When AgCdCl$_3$ (silver cadmium chloride) in C2/m is calculated with DFT (PBEsol), the mean distance from Cl to its 3 nearest neighbours is 2.583 Å.